Computed values

In5AlSb3As3 [P3m1, no. 156] by DFT (PBEsol) => volume of the unit cell (12 atoms) 364.6 Å³, volume per atom 30.38 Å³
Mg3MnFe2Pt6 [Cmmm, no. 65] by DFT (r2SCAN) (remark: not the ground state) => volume of the unit cell 359.6 Å³, number of formula units Z 2